First-principles data

TiIr2 [Immm, no. 71]
functional: DFT-r2SCAN
conventional cell volume: 87.90 Å³
number of atoms in the cell: 6
volume per atom: 14.65 Å³